We ran EAM (force field) on MoCu in R-3m and found that its unit-cell volume (hexagonal axes, 6 atoms) is 91.42 Å³.
When Pt3Fe3Cu2 in Cmmm is calculated with HSE12s, the cell volume V (Z = 2) is 227.5 Å³.
When NiPd6B in R-3 is calculated with DFT (r2SCAN), the unit cell volume (hexagonal axes, Z = 3) is 330.2 Å³.
When Nb3Rh in Fm-3m is calculated with MS2, the cell volume V (16 atoms) is 264.4 Å³.
When MnRhGa2 in P4/mmm is calculated with DFT (r2SCAN), the unit cell volume is 55.08 Å³ and the number of formula units Z is 1.
When SrMgHg2In2 in P-3m1 is calculated with r2SCAN+SOC, the unit cell volume (Z = 1) is 155.3 Å³.
When NiAs-type TiAs in P63/mmc is calculated with DFT (PBEsol), the unit cell volume is 68.46 Å³ and the number of atoms in the cell is 4.
When ScI3O9 in P63 is calculated with DFT (r2SCAN) (remark: doubtful: this method may have relaxed the cell to another structure than the given one), the volume of the unit cell (26 atoms) is 414.8 Å³.
When molybdenum diarsenide (MoAs2) in C2/m is calculated with DFT (PBEsol), the cell volume (12 atoms) is 199.2 Å³.
When V3FePt12 in P4/mmm is calculated with DFT (r2SCAN), the cell volume (16 atoms) is 236.5 Å³.
When ScHfNi4 in F-43m is calculated with DFT (r2SCAN), the unit cell volume (Z = 4) is 321.6 Å³ and the volume per atom is 13.40 Å³.
We ran r2SCAN+U on Sr4CoTaO8 in Cmmm and found that its cell volume (28 atoms) is 376.6 Å³.
We ran DFT (r2SCAN) on LaMo2Si2C in P4/mmm and found that its cell volume V (Z = 1) is 98.34 Å³.
We ran DFT (r2SCAN) on MnFe3Ni4 in I4/mmm and found that its cell volume V is 183.5 Å³ and its number of atoms in the cell is 16.
When carobbiite (potassium fluoride) is calculated with DFT (PBEsol), the unit cell volume is 149.4 Å³ and the number of atoms in the cell is 8.
When ScReB4 in Cmmm is calculated with DFT (r2SCAN), the volume of the conventional unit cell (Z = 4) is 231.4 Å³.
We ran hybrid DFT (HSE06) on YAg2In2 in I4/mmm and found that its unit cell volume (Z = 2) is 232.3 Å³.
When FeBe3Al2 in R-3m is calculated with DFT (r2SCAN), the volume of the unit cell (hexagonal axes, 18 atoms) is 185.6 Å³ and the volume per atom is 10.31 Å³.
We ran DFT (r2SCAN) on Sc3RuIn3Si2 in P-62m and found that its cell volume V is 175.9 Å³, its number of formula units Z is 1 and its volume per atom is 19.54 Å³.
When Co2GeSi in P4/mmm is calculated with PET-OMat-S (machine-learned potential), the cell volume V is 46.91 Å³ and the number of formula units Z is 1.
When Na2SiTeO6 in R3 is calculated with hybrid DFT (HSE06), the volume of the unit cell (hexagonal axes, Z = 3) is 342.6 Å³.
We ran r2SCAN+rVV10 on VWIrAu in Pmmm and found that its cell volume is 58.77 Å³, its number of formula units Z is 1 and its volume per atom is 14.69 Å³.
When wolframite-type magnesium molybdate is calculated with DFT (PBE), the unit cell volume is 134.9 Å³ and the number of formula units Z is 2.
When K4InCl5 in I4/m is calculated with hybrid DFT (HSE06), the volume of the unit cell (Z = 2) is 646.5 Å³ and the volume per atom is 32.33 Å³.
We ran HSE03 on D019 Ti3In in P6_3/mmc and found that its unit cell volume is 143.1 Å³ and its number of atoms in the cell is 8.
When CdBeF4 in I4_1/amd is calculated with DFT (r2SCAN), the volume of the unit cell (24 atoms) is 282.5 Å³.
When CsAgIn2I8 in P-3 is calculated with r2SCAN+rVV10, the unit cell volume (12 atoms) is 501.6 Å³.
We ran DFT (PBEsol) on Fe5GaSn2 in I4/mmm and found that its cell volume V is 210.4 Å³, its number of atoms in the cell is 16 and its volume per atom is 13.15 Å³.
We ran DFT (r2SCAN) on NaCl-type hafnium(II) oxide and found that its unit cell volume (8 atoms) is 94.32 Å³.
When CaYCo4P4 in P4/mmm is calculated with DFT (r2SCAN), the cell volume V (Z = 1) is 138.5 Å³.
We ran hybrid DFT (HSE06) on ZnMn2WN4 in P-42m and found that its unit cell volume is 101.3 Å³, its number of formula units Z is 1 and its volume per atom is 12.66 Å³.
When C16H16N2O4S in P2_1 is calculated with r2SCAN+rVV10, the unit-cell volume (78 atoms) is 752.7 Å³.